Simulation summary

hexagonal CrH (P63/mmc) was studied in BLYP, where its aggregate shear modulus equals 133 GPa, its tensile modulus (isotropic) equals 334 GPa, its isotropic Poisson ratio ν equals 0.253, its C11 equals 382 GPa, its C12 equals 157 GPa and its C13 equals 134 GPa.
Within r2SCAN, Nb2Ga5Pd (C222) is found to have a mean bond length at the Ga site for 12-fold coordination of 2.831 angstrom.
AgHg₂InSe₄ (I4̄2m, no. 121) was studied in PET-MAD-S 1.6 (machine-learned potential), where its ΔEf equals -0.39 eV per atom.
Within r2SCAN, CuIr₂Y₃ (Pnma, no. 62) is found to have a Bader volume averaged over Y sites of 16.1 Å3, a Bader volume averaged over Ir sites of 32.2 Å3 and a Bader volume averaged over Cu sites of 16.6 Å3.
Within r2SCAN+U, FeOF (Pmn21) (at 300 K) is found to have a κph of 7.4 W m-1 K-1, an isotopically pure κph of 7.5 W m-1 K-1, a κL at 100 nm grain size of 6.0 W m-1 K-1, a lattice contribution to the thermal diffusivity of 2.5 mm²/s, a heat capacity at constant volume (Cv) of 2.99 MJ/(m³ K) and an anharmonic phonon line width in % of frequency (heat-capacity-weighted average) of 2.4.
FePt(001) [P4/mmm] on an YOF(0001) [R3̄m] substrate was studied in r2SCAN+rVV10, where its shortest nearest-neighbor distance across the interface equals 2.16 angstrom and its interface dipole potential equals 1.17 eV.
Ca₅Ga₄Mg (P4/mmm, no. 123) was studied in r2SCAN, where its volume equals 25.6 Å³ per atom.
Within r2SCAN, BiSc6S4 (Cmcm) is found to have an imaginary part of the interband dielectric function at 3 eV of 4.4 and an imaginary part of the interband dielectric function at 5 eV of 6.5.
Within r2SCAN, Al₅Co₂Zr (I4/mmm, no. 139) is found to have a L* value of 74, a CIELAB a* of -1, a colour coordinate b* of 2 and a chroma C* of 2.
Within rVV10, AlGa₄Pd (I4/mcm, no. 140) is found to have a compression modulus of 69 GPa.
Within r2SCAN, AlGeNa (R3̄m, no. 166) is found to have a calculated band-gap energy of 0.11 eV.
Within r2SCAN, PtSi₃Sr₂ (Fmmm, no. 69) (remark: metallic, and in good metals electrons carry most of the heat) is found to have a bulk-to-shear modulus ratio of 1.51, a longitudinal sound velocity of 5.07 km/s, a transverse elastic wave velocity vt of 3.01 km/s, a vm of 3.33 km/s, a Debye temperature of 348 K and a κ_min of 0.76 W m-1 K-1.